{"formula": "Mo2SiSe2S4", "sg": "Pc", "xc": "optB86b-vdW", "enthalpy of formation [eV/atom]": -0.7}
{"formula": "V2IrB2", "sg": "Pnnm", "xc": "r2SCAN", "enthalpy of formation [eV/atom]": -0.8}
{"formula": "Au2CdGeSe2Te2", "sg": "C2", "xc": "PBEsol", "enthalpy of formation [eV/atom]": -0.1}
{"formula": "V2Au3P3", "sg": "P-6m2", "xc": "r2SCAN+rVV10", "enthalpy of formation [eV/atom]": -0.3}
{"formula": "NiVF6", "sg": "R-3", "xc": "r2SCAN", "enthalpy of formation [eV/atom]": -2.8}
{"formula": "Mg5In", "sg": "P-62m", "xc": "r2SCAN", "enthalpy of formation [eV/atom]": -0.1}
{"formula": "La2NiIr4As3", "sg": "P-4m2", "xc": "r2SCAN", "enthalpy of formation [eV/atom]": -0.8}
{"formula": "Ti2O3", "sg": "Cc", "xc": "r2SCAN+U", "enthalpy of formation [eV/atom]": -3.1, "experiment": "Ti2O3 (R-3c): formation enthalpy = -3.18 eV/atom (298 K)"}
{"formula": "Na4(O2)F6", "sg": "P-1", "xc": "r2SCAN", "enthalpy of formation [eV/atom]": -1.9}
{"formula": "Fe2Ni3", "sg": "C2/m", "xc": "r2SCAN", "enthalpy of formation [eV/atom]": -0.1}
{"formula": "LiAg4F5", "sg": "I4/m", "xc": "MS-B86bl", "remark": "doubtful: it includes the strain energy of another functional's geometry", "enthalpy of formation [eV/atom]": -1.2}
{"formula": "half-Heusler ZrPtSn", "xc": "PBEsol", "enthalpy of formation [eV/atom]": -1.1}
{"formula": "SiTe", "sg": "Cmc21", "xc": "r2SCAN+D4", "enthalpy of formation [eV/atom]": 0.0}
{"formula": "Ca6AgIn5", "sg": "P2/m", "xc": "r2SCAN", "enthalpy of formation [eV/atom]": -0.5}
{"formula": "K2Ni2CoO6", "sg": "C2/m", "xc": "r2SCAN+U", "enthalpy of formation [eV/atom]": -1.2}
{"formula": "MoZr5N5", "sg": "C2/m", "xc": "PBEsol", "enthalpy of formation [eV/atom]": -1.5}
{"formula": "Al14As3P11", "sg": "P3", "xc": "r2SCAN+rVV10", "enthalpy of formation [eV/atom]": -0.7}
{"formula": "FrVOCl4", "sg": "C2", "xc": "r2SCAN+U+rVV10", "enthalpy of formation [eV/atom]": -1.7}
{"formula": "ordered BeSe0.5S0.5", "sg": "P-42c", "xc": "r2SCAN", "enthalpy of formation [eV/atom]": -1.1}
{"formula": "Hf3TaCN3", "sg": "Immm", "xc": "r2SCAN", "enthalpy of formation [eV/atom]": -1.6}
{"formula": "PdAgAu2", "sg": "Fm-3m", "xc": "r2SCAN", "enthalpy of formation [eV/atom]": -0.1}
{"formula": "Li2MgTi3Sb2Te3", "sg": "R3m", "xc": "r2SCAN", "enthalpy of formation [eV/atom]": -0.8}
{"formula": "CsAt2", "sg": "I4/mmm", "xc": "r2SCAN+rVV10", "enthalpy of formation [eV/atom]": -1.1}
{"formula": "RbCoCr2O8", "sg": "P-1", "xc": "r2SCAN+U", "enthalpy of formation [eV/atom]": -1.6}
{"formula": "Y2RuSi2", "sg": "C2/m", "xc": "r2SCAN", "enthalpy of formation [eV/atom]": -0.9}
{"formula": "Hf2ZrTaW4Si4", "sg": "Amm2", "xc": "optB88-vdW", "enthalpy of formation [eV/atom]": -0.3}
{"formula": "RbAuF4", "sg": "Immm", "xc": "PBEsol", "enthalpy of formation [eV/atom]": -1.8}
{"formula": "Co6Ni2SiGe3", "sg": "P3m1", "xc": "PET-OMat-S (machine-learned potential)", "enthalpy of formation [eV/atom]": -0.2}
{"formula": "BaAgF5", "sg": "P-1", "xc": "PBEsol", "enthalpy of formation [eV/atom]": -2.3}
{"formula": "CrAmS3", "sg": "Pnma", "xc": "r2SCAN", "enthalpy of formation [eV/atom]": -1.5}
{"formula": "HfCoSi3", "sg": "Cmmm", "xc": "r2SCAN", "enthalpy of formation [eV/atom]": -0.5}
{"formula": "YScPt2", "sg": "P4/mmm", "xc": "r2SCAN", "enthalpy of formation [eV/atom]": -1.3}